Calculations on monoclinic Ti3Ni7As4 [C2/m, monoclinic] with DFT (r2SCAN) yield a shear modulus of 73.7 GPa, a modulus of elasticity in tension of 195 GPa, a transverse contraction ratio of 0.32, a mass per unit volume of 7.84 g/cm³, a bulk modulus B of 182 GPa and a Ranganathan–Ostoja-Starzewski anisotropy index of 0.08.

With r2SCAN+rVV10, we obtain for triclinic C13H15CuN3O6S [P-1, triclinic] a N 2p electron count per atom (filled states) of 3.6, a centroid of the occupied N 2p PDOS (E_VBM = 0) of -5.43 eV, a H 1s electron count per atom (filled states) of 0.6, a centroid of the occupied H 1s PDOS (E_VBM = 0) of -6.36 eV, a Cu 3d electron count per atom (filled states) of 9.3 and a centroid of the occupied Cu 3d PDOS (E_VBM = 0) of -2.13 eV.